r²SCAN predicts that hexagonal Zn3Al (P-6m2) has a total spin moment per formula unit of 0.00 μB.
r²SCAN gives triclinic Zn7Sn(SH)8Cl8 (P1) a total magnetic moment of 0.00 μB per formula unit.
r²SCAN predicts that cubic TaFe3 (Fm-3m) has a total spin moment of 5.75 μB per formula unit.
BEEF-vdW gives rhombohedral VPbO2 (R-3m) (remark: another spin order may be lower) a magnetic moment of 1.79 μB/formula unit.
GGA-PBEsol gives monoclinic LuV2O6 (C2/m) (remark: other calculations of this phase find no net moment) a net moment per formula unit of 1.00 μB.
r2SCAN+U gives orthorhombic Mg2CoV2O8 (Cmce) (remark: the magnetic order is undecided) a total magnetic moment per formula unit of 3.00 μB.
HSE06 gives monoclinic Ba(N3)Cl (P2_1/m) a total magnetic moment of 0.00 μB per formula unit.
r²SCAN gives tetragonal NbSiO4 (I4_1/amd) a net magnetic moment of 0.00 μB/formula unit.